DFT results

Cl2Mg2S [P-3m1, No. 164] by r2SCAN+rVV10 → cutoff MFP giving half of the total lattice thermal conductivity at 300 K by the BTE with the r2SCAN meta-GGA 20.1 nm, τ_4ph⁻¹/τ_tot⁻¹ for heat-carrying modes (r2SCAN-BTE, T = 300 K) 6.9 %
PdS [P42/mmc, No. 131] by r²SCAN → cutoff MFP giving half of the total lattice thermal conductivity at 300 K by the BTE with the r2SCAN meta-GGA 130.6 nm, τ_4ph⁻¹/τ_tot⁻¹ for heat-carrying modes (r2SCAN-BTE, T = 300 K) 12.1 %
Nb3N2 [R-3c] by r2SCAN+rVV10 → cutoff MFP giving half of the total lattice thermal conductivity at 300 K by the BTE with the r2SCAN meta-GGA 112.8 nm, τ_4ph⁻¹/τ_tot⁻¹ for heat-carrying modes (r2SCAN-BTE, T = 300 K) 10.7 %
Ge5P6 [P21/m] by r2SCAN+rVV10 → cutoff MFP giving half of the total lattice thermal conductivity at 300 K by the BTE with the r2SCAN meta-GGA 82.5 nm, τ_4ph⁻¹/τ_tot⁻¹ for heat-carrying modes (r2SCAN-BTE, T = 300 K) 8.6 %